At the r2SCAN+rVV10 level, Ca3C3Cl2 in Cmcm shows a D_calc of 2.58 g/cc, a ΔE vs. competing phases of -49 meV atom⁻¹ and an atomisation energy per atom of 5.34 eV atom⁻¹.
At the r2SCAN+rVV10 level, a neutral missing Se atom (v_Se) in Hg5Se4S in No. 160 (Wyckoff position 3a at (0, 0, 0.15), Se-rich limit) (remark: ends as Hg on Se's site beside a vacancy of Hg) shows a formation enthalpy of 1.4 eV.